DFT results

monoclinic C$_6$H$_4$ClNO [P2$_1$], -2% biaxial strain parallel to (100) / r2SCAN+D3(BJ) / distance from nitrogen to the furthest atom in its first coordination sphere 1.220 Å / strain along the (100) plane normal 1.417 %